Calculated properties

Crystal  Space group  System  Method  Remark  Result
AgAl₃Ir₂Zr₃  P-62m  -  PBEsol  -  lowest zone-center optical phonon frequency (negative if imaginary) 108.2 cm^-1
Cs₃PS₃  R3m  [1-100] axis strained uniaxially by -0.75%  PBEsol  -  lowest zone-center optical phonon frequency (negative if imaginary) 42.69 cm^-1; mean electronic dielectric constant ε∞ 4.205; directionally averaged long-wavelength refractive index 2.051
O₂W  Fm-3m  +1% (001) biaxial strain, out-of-plane dimension fixed  PBEsol  -  lowest zone-center optical phonon frequency (negative if imaginary) -200.6 cm^-1
ordered ZnSe₀.₅Te₀.₅  R-3m  -  PET-MAD-S 1.6 (machine-learned potential)  -  lowest zone-center optical phonon frequency (negative if imaginary) -52.49 cm^-1
AlTi₆Zn  Pm-3  -  HSEsol  -  lowest zone-center optical phonon frequency (negative if imaginary) 158.1 cm^-1
CaLu2O4  Cmcm  -  r2SCAN  -  lowest zone-center optical phonon frequency (negative if imaginary) 35.87 cm^-1; directionally averaged lattice thermal conductivity κL at 300 K 6.997 W/(m·K); lattice thermal conductivity (κxx + κyy + κzz)/3 at 300 K with one isotope per element 7.014 W/(m·K)
BrCs₂N₃  P4/mbm  -  PBEsol  -  lowest zone-center optical phonon frequency (negative if imaginary) 40.50 cm^-1; mean electronic dielectric constant ε∞ 2.941; directionally averaged long-wavelength refractive index 1.715; signed birefringence (nε − nω) -0.109
Au3AgCu2  P4/mmm  -  PBEsol  -  lowest zone-center optical phonon frequency (negative if imaginary) 54.01 cm^-1; phonon-limited basal-plane resistivity at 300 K 2.775 uOhm cm; phonon contribution to the c-axis resistivity at 300 K 3.349 uOhm cm; λep 0.177; conduction-electron mean free path at 300 K 31.95 nm
orthorhombic Br₃CsPb  -  [010] axis strained uniaxially by -0.8%  r2SCAN  -  lowest zone-center optical phonon frequency (negative if imaginary) 19.14 cm^-1; mean electronic dielectric constant ε∞ 3.638; directionally averaged long-wavelength refractive index 1.907
CuN₂S₂Sc₃  P-4m2  same cell size and shape as CuIn₃N₂S₂  r2SCAN  doubtful  lowest zone-center optical phonon frequency (negative if imaginary) 65.55 cm^-1
BaAl2O4  P6322  +0.75% uniaxial strain along [1-100]  r2SCAN  -  lowest zone-center optical phonon frequency (negative if imaginary) 56.57 cm^-1
LaNa3S3  R-3  -  PET-OMAD-S (machine-learned potential)  -  lowest zone-center optical phonon frequency (negative if imaginary) 67.54 cm^-1